Computed values

Cu(Nb) solid solution by r2SCAN => concentration coefficient of the stacking fault energy (SFE) -1.70 mJ/m² per at.%, stacking fault energy at zero solute concentration 51.1 mJ/m², volume increase per atom of solute in solid solution 8.15 Å3